[r2SCAN meta-GGA] calcium hafnate (CaHfO₃) (P4mm, #99): binding energy per atom relative to free atoms (SOC included) = 6.85 eV atom⁻¹
[r2SCAN meta-GGA] rubidium scandium double tungstate (RbScW₂O₈) (P3̄m1, #164): binding energy per atom relative to free atoms (SOC included) = 6.24 eV atom⁻¹
[r2SCAN meta-GGA] Hf₂ON₂ (P2₁/m, #11): binding energy per atom relative to free atoms (SOC included) = 7.25 eV atom⁻¹
[r2SCAN meta-GGA] potassium osmate (K₂OsO₄) (C2/m, #12): binding energy per atom relative to free atoms (SOC included) = 4.49 eV atom⁻¹
[r2SCAN meta-GGA] La₃WO₆(BO₃) (P6₃, #173): binding energy per atom relative to free atoms (SOC included) = 6.95 eV atom⁻¹
[r2SCAN meta-GGA] Rb₃WO₃F₃ (R3, #146): binding energy per atom relative to free atoms (SOC included) = 4.84 eV atom⁻¹
[r2SCAN meta-GGA] perovskite NaOsO₃: binding energy per atom relative to free atoms (SOC included) = 4.92 eV atom⁻¹
[r²SCAN+rVV10] C18H20Cl6N2O2Pt (P-1): binding energy per atom relative to free atoms (SOC included) = 4.67 eV atom⁻¹